Computed values

crystal  symmetry  system  theory  remark  result  lab value
YCuZn  Pnma, #62  -  r2SCAN  -  Vzz(Zn) 3.24 ×10²¹ V/m²; Zn quadrupolar asymmetry parameter ηQ 0.47; Zn NQCC (absolute value) 9.57 MHz; highest ν_NQR(Zn) 2.76 MHz  -
(1 0 0) In₂GaAl₂As₅ surface  C2, #5  13.9-Å-thick slab  optB88-vdW  -  surface electron affinity 3.6 eV  -
GaUI₄  C2/m, #12  -  HSE06  -  calculated Eg (direct) 1.80 eV  -
a-La–Hf–Ba–O–N (20.3 at.% La, 10.8 at.% Hf, 10.4 at.% Ba, 50.9 at.% O and 7.6 at.% N)  -  -  r2SCAN+rVV10  a learned potential made the glass  optical relative permittivity ε_opt 4.35; static dielectric constant (electronic + ionic) 22.1  -
MgNiF₆  R-3m, #166  -  r2SCAN+U+rVV10  -  in-plane (ab) electron effective mass 2.1 mₑ; me* along c 1.8 mₑ  -
Ba₃Ga₄Sn₇  C2/m, #12  -  r2SCAN  -  Drude plasma frequency 3.69 eV; root-mean-square Fermi velocity 6.71 ×10⁵ m/s; ρ0λ product 26.9 ×10⁻¹⁶ Ω m²; lowest Drude plasma frequency 1.95 eV; plasma frequency along the direction where it is highest 4.53 eV; ρλ product along the best axis 19.5 ×10⁻¹⁶ Ω m²  -
BaCo₃O₄  Cmmm, #65  -  AM05  doubtful: it includes the strain energy of another functional's geometry  formation enthalpy -1.2 eV/atom  -
Na₅Zr₂F₁₃  C2/m, #12  -  r2SCAN  -  K0 51 GPa  -
ZrFe₄Sn  F-43m, #216  -  r2SCAN  -  Vzz(Zr) 0.00 ×10²¹ V/m²; Vzz(Fe) -9.16 ×10²¹ V/m²; Fe quadrupolar asymmetry parameter ηQ 0.00; Vzz(Sn) 0.00 ×10²¹ V/m²  -
cubic Y₂O₃  -  Ca_Y–Hᵢ pair  HSE06  the host may rearrange around Ca_Y(+1)  binding energy of the complex for Fermi level at the host's own trapped hole's level (> 0 is attractive) 0.01 eV  -
cubic CaF₂(111)/zircon-type TbPO₄(100)  -  -  r2SCAN+rVV10 with HSE06 band edges  4f levels left out  valence band offset (CaF₂ relative to TbPO₄) -1.21 eV; conduction band offset (CaF₂ relative to TbPO₄) 0.371 eV  -
Eu2Si  Pnma  -  r2SCAN  -  magnetization 1.86 T; spin polarization at EF 100 %  -
CaMn(PO₄)₂  C2/m, #12  -  r2SCAN+U  -  elastic modulus c44 79.2 GPa; elastic modulus c55 55.8 GPa; elastic modulus c66 65.0 GPa; elastic modulus c15 -25.7 GPa; elastic modulus c25 -25.0 GPa; elastic modulus c35 -14.2 GPa  -
Tl₆SeI₄  P4/mnc, #128  using the r2SCAN-rVV10 relaxed structure  DD-RSH-CAM with spin-orbit coupling  -  calculated Eg (direct) 1.89 eV  band gap = 1.86 eV (tetragonal, direct)
Sc₂C  P-3m1, #164  absolute temperature 600 K  r2SCAN  -  frequency ω at which the normalized cumulative κL reaches 50% 105 cm-1; frequency ω at which the normalized cumulative κL reaches 90% 190 cm-1  -
CaYCuSe2S  Cmcm  -  r2SCAN  -  c-axis hole mass mh,c 0.85 mₑ; hole eff. mass (a direction) 0.95 mₑ; hole mass along the b-axis 1.4 mₑ  -
beta-MnB₄O₇  -  absolute temperature 300 K  r2SCAN+U  -  lattice thermal conductivity κL in the a direction 23 W/(m K); κph ∥ b 25 W/(m K); LTC along the c-axis 25 W/(m K)  -
CeVO₃  P2₁/c, #14  -  r2SCAN+U  -  elastic modulus c46 -1.7 GPa  -
Rb₂PbHgCl₆  R-3, #148  -  r2SCAN with spin–orbit coupling  -  energy separation of the spin-split valence bands 0.00 meV; VB spin-splitting coefficient α 0.00 eV Å; spin splitting ΔCB 0.00 meV; conduction-band spin-splitting constant α 0.00 eV Å  -
a-GeSeS (atomic ratio Ge:Se:S = 15:35:50)  -  -  r2SCAN+rVV10  a learned potential made the glass; this method failed its lab check; its conductivities tend to be low  κAF at 600 K 0.134 W/(m K)  -
V₃NiRu₄  I4/mmm, #139  -  r2SCAN  -  calculated band-gap energy 0.0 eV  -
La2PbI2  R-3m  +0.5% biaxial strain in the (001) plane  rev-vdW-DF2  doubtful: the gap is so narrow that the bands may be inverted  hole effective mass (harmonic mean over directions) 0.614 mₑ  -
half-Heusler HoAuSn(110) on rhombohedral RbTbS₂(10-11)  -  -  r2SCAN+rVV10  -  work of separation W_sep 0.998 J/m^2; minimum interfacial distance 2.66 Å; interface dipole (ID) 1.94 eV  -
MnSbSe₂Br  Pnma, #62  -  LDA  not the ground state  net magnetization 1.0 μ_B/atom  -